Simulation summary

Ca2CdWO6 (P-31c) by r²SCAN+U → density 5.57 g cm⁻³, formation energy with respect to competing phases 81 meV per atom